Calculated properties

MnSi₂V₅ (P4̄m2, tetragonal), -0.75% [001] uniaxial strain; r2SCAN meta-GGA; mean ε_trans 0.162 %
Hf₂Si (dihafnium silicide) (I4/mcm, tetragonal), +1% [110] uniaxial strain; r2SCAN meta-GGA; mean ε_trans -0.218 %
LiIn5S4Se4 (P-42m), -2% uniaxial strain along [110]; r2SCAN meta-GGA; mean ε_trans 0.560 %
Hg₃S₅Zn₂ (I4̄m2, tetragonal), +1% [001] uniaxial strain; HSE06 hybrid DFT; mean ε_trans -0.406 %
MgGeP2 (I-42d), +2.4% uniaxial strain along [001]; r2SCAN meta-GGA; mean ε_trans -0.839 %
4H-zinc sulfide, +1% [112̄0] uniaxial strain; r2SCAN meta-GGA; mean ε_trans -0.292 %
Pb₃Ti₅ (P6₃/mcm, hexagonal), +1.2% [0001] uniaxial strain; r2SCAN meta-GGA; mean ε_trans -0.186 %
CuAu-ordered GaInP₂ (P4̄m2, tetragonal), -0.5% [001] uniaxial strain; r2SCAN meta-GGA; mean ε_trans 0.165 %